Calculated properties

compound & space group & case & functional & remark & result & lab value \\
\hline
thortveitite-type Sc2Ge2O7 & - & paired Ge-on-Sc and Sc-on-Ge antisites, charge: 0 & DFT-r2SCAN & - & energy to exchange two nearby atoms 2.08 eV & - \\
Si & - & Zn–S defect pair (ZnSi–SSi) & DFT-HSE06 & - & binding energy (positive if they attract) (S_Si(+2) + Zn_Si(-1) → S_Si–Zn_Si(+1)) 2.05 eV; binding energy (positive if they attract) (S_Si(+1) + Zn_Si(-1) → S_Si–Zn_Si(0)) 2.55 eV & - \\
AuPd2Y6 & Immm, No. 71 & - & DFT-r2SCAN & - & states at Fermi level with spin-orbit coupling 0.91 per eV per atom & - \\
Pd7Ge & Fm-3m, No. 225 & neutral Ge monovacancy (VGe), supercell of 32 atoms & DFT-r2SCAN & - & mean outward shift of the defect site's first shell of neighbours -0.004 Å; largest shift of a host atom 0.008 Å & - \\
In4Ag2Sc & P4/mmm, No. 123 & - & DFT-r2SCAN & - & electrons per atom (filled shells, Sc 3d) 2.1; band centre from the Fermi level (filled shells, Sc 3d) -1.65 eV; electrons per atom (filled shells, Ag 4d) 9.7; band centre from the Fermi level (filled shells, Ag 4d) -5.43 eV; electrons per atom (filled shells, In 5s) 1.2; band centre from the Fermi level (filled shells, In 5s) -5.71 eV & - \\
Al2Pd8Ni & Immm, No. 71 & - & DFT-r2SCAN & - & volume 14.7 Å³/atom & - \\
D-type Er2S3 & - & - & r²SCAN0 & 4f levels left out & calculated band gap 3.23 eV & band gap 2.58 eV (monoclinic, single crystal) \\
V4KO10 & Cmcm, No. 63 & - & HSEsol & - & formation energy -2.47 eV/atom & - \\
GaBa2AsO & P2_1/m, No. 11 & - & r²SCAN+rVV10 & - & bulk over shear modulus 2.45; longitudinal sound speed 3.49 km/s; transverse sound speed 1.79 km/s; mean sound speed 2.01 km/s; Debye temperature 200 K; minimum lattice thermal conductivity 0.44 W/(m K) & - \\
h-BN & P63/mmc & B on N's site next to C on N's site & PBE0 & - & binding energy (positive if they attract) (B_N(0) + C_N(0) → B_N–C_N(0)) 0.67 eV; binding energy (positive if they attract) (B_N(0) + C_N(-1) → B_N–C_N(-1)) 0.07 eV; binding energy (positive if they attract) (B_N(-1) + C_N(-1) → B_N–C_N(-2)) -1.21 eV & - \\
spinel MgRh2O4 & Fd-3m & - & DFT-r2SCAN & - & electron density of states mass 2.2 m_e; effective density of conduction states at 300 K 8e+19 per cm³; distance to the next conduction band 0.00 eV; hole mass 4.5 m_e; hole density of states mass 11 m_e; effective density of valence states at 300 K 9.7e+20 per cm³ & - \\
TiMg2GeO6 & C2/m, No. 12 & same cell size and shape as Mg2SiGeO6 & DD-r²SCANH & - & calculated smallest direct gap 4.731 eV & - \\